First-principles data

According to r²SCAN, In5Sn2 (No. 12) has a ρ × λ (worst axis) of 10.0 ×10⁻¹⁶ Ω m².
At the r²SCAN level, Ag2La8Ni (No. 12) shows a ρ × λ (worst axis) of 34.7 ×10⁻¹⁶ Ω m².
At the r²SCAN level, Sc8MgC5 (C2/m) shows a ρ × λ (worst axis) of 124 ×10⁻¹⁶ Ω m².
According to r²SCAN, Pd2Pt5Sn (Pbam) has a ρ × λ (worst axis) of 15.3 ×10⁻¹⁶ Ω m².